Calculated properties

LiBaBi (space group P-62m) was studied in PBE, where its unit-cell volume equals 308.6 Å³, its number of atoms in the cell equals 9 and its volume per atom equals 34.28 Å³. LiAgTe (space group Cmme) was studied in r2SCAN-L, where its unit-cell volume equals 323.9 Å³ and its number of atoms in the cell equals 12. Within PBE, LaLuAl2O6 (space group Imm2) is found to have a unit-cell volume (20 atoms) of 212.7 Å³. Zr3GeO8 (space group I-42m) was studied in r2SCAN, where its unit-cell volume equals 264.2 Å³ and its number of formula units Z equals 2. Ti8Sn (space group I4/mmm) was studied in r2SCAN+rVV10, where its unit-cell volume equals 316.1 Å³ and its number of atoms in the cell equals 18. Within r2SCAN, Cd2Zn2SeTe3 (space group Amm2) is found to have a unit-cell volume of 483.3 Å³ and a number of atoms in the cell of 16. Within BEEF-vdW, Ta2Nb2Se3S3 (space group Pm) is found to have a unit-cell volume (10 atoms) of 196.2 Å³. Within PET-OMat-S (machine-learned potential), NaLi2AgCl4 (space group R3m) is found to have a unit-cell volume (hexagonal axes, 24 atoms) of 477.6 Å³. Ca3LaFe4C4 (space group I4mm) was studied in PBEsol, where its unit-cell volume (24 atoms) equals 380.4 Å³. Within PET-MAD-S 1.6 (machine-learned potential), Ca2GeS4 (space group P21/m) is found to have a unit-cell volume of 322.8 Å³ and a number of atoms in the cell of 14. Within r2SCAN, ZnIn2Se2S2 (space group Cmm2) is found to have a unit-cell volume of 358.4 Å³, a number of formula units Z of 2 and a volume per atom of 25.60 Å³. Within rev-vdW-DF2, BaSnCO (space group P3m1) is found to have a unit-cell volume of 82.92 Å³ and a number of atoms in the cell of 4. Within r2SCAN+rVV10, RbY2SbS5 (space group P3) is found to have a unit-cell volume of 712.3 Å³ and a number of atoms in the cell of 27. Within r2SCAN, Mn7Pb (space group Fm-3m) is found to have a unit-cell volume (Z = 4) of 551.1 Å³ and a volume per atom of 17.22 Å³. Cs4CeNp3Se8 (space group R-3m) was studied in r2SCAN+rVV10, where its unit-cell volume (hexagonal axes) equals 1643 Å³ and its number of formula units Z equals 3. Ag2GeTeO6 (space group R3) was studied in PBEsol, where its unit-cell volume (hexagonal axes) equals 383.6 Å³ and its number of formula units Z equals 3.